Formula  Space group  Theory  Result
Ni2GeSi  Pmn21  AM05  unit cell volume 98.98 Å³; number of formula units Z 2; volume per atom 12.37 Å³
Ga5As3Te3  Cm  r²SCAN+rVV10  unit-cell volume 572.7 Å³; number of formula units Z 2
Ca-Au-Pb compound Ca2Au2Pb  P4/mbm  DFT-r2SCAN  cell volume (10 atoms) 249.0 Å³
Ag6ReF12  R-3  DFT-r2SCAN  unit cell volume (hexagonal axes) 878.9 Å³; number of formula units Z 3
RbLaSiTe4  P21/m  r²SCAN+rVV10  unit cell volume (Z = 2) 511.8 Å³
Nb-In compound Nb8In  I4/mmm  DFT-r2SCAN  volume of the conventional unit cell (18 atoms) 332.2 Å³
Sr6SnSiNF  F-43m  DFT-r2SCAN  cell volume V 1100 Å³; number of formula units Z 4; volume per atom 27.50 Å³
manganese nickel phosphide MnNi2P  Cmcm  r²SCAN+rVV10  volume of the conventional unit cell (16 atoms) 186.4 Å³
gallium phosphide  -  DFT-PBE  unit-cell volume 166.9 Å³; number of formula units Z 4
Ni-Pd-Ag-Bi compound Ni5PdAgBi  Amm2  DFT-PBEsol  conventional cell volume (Z = 2) 211.8 Å³
La-Pt-Cd compound La2Pt2Cd  P4/mbm  DFT-r2SCAN  cell volume V (Z = 2) 247.0 Å³
Ni-Ag-Cu compound NiAg2Cu4  R3m  EAM (force field)  unit-cell volume (hexagonal axes) 285.8 Å³; number of formula units Z 3; volume per atom 13.61 Å³